PBEsol predicts that PbBeSeS in Pmm2 has a unit cell volume (Z = 1) of 95.12 Å³ and a volume per atom of 23.78 Å³.
PBEsol gives AlY5P6 in P-6m2 a unit cell volume of 311.9 Å³ and a number of atoms in the cell of 12.
PET-MAD-S 1.6 (machine-learned potential) predicts that Al3Cu2PtIr2 in Cmm2 has a unit cell volume (16 atoms) of 217.9 Å³.
r2SCAN+SOC gives Ag3Mg2Sr in P6/mmm a unit cell volume (Z = 1) of 136.5 Å³.
PBEsol gives TiZrN2 in Pmmn a unit cell volume of 84.81 Å³ and a number of formula units Z of 2.
MEAM (force field) gives B2 CoTi in Pm-3m a unit cell volume of 24.93 Å³, a number of formula units Z of 1 and a volume per atom of 12.47 Å³.
r2SCAN+D3(BJ) gives C4H12Br4FeAs in F-43m a unit cell volume of 1334 Å³ and a number of formula units Z of 4.
MACE-MPA-0 (machine-learned potential) predicts that Fe4YBaO7 in I-4 has a unit cell volume of 376.0 Å³ and a number of atoms in the cell of 26.
LAK predicts that B2 PtAl in Pm-3m has a unit cell volume of 29.27 Å³ and a number of atoms in the cell of 2.
r²SCAN gives AlZnCuRu in Pmmm a unit cell volume of 51.76 Å³ and a number of atoms in the cell of 4.
r²SCAN gives Al2Sr3Ge4 in C2/m a unit cell volume of 442.3 Å³, a number of formula units Z of 2 and a volume per atom of 24.57 Å³.
PBEsol predicts that RuLiP2O6 in R3 (remark: doubtful) has a unit cell volume (hexagonal axes) of 508.6 Å³ and a number of formula units Z of 3.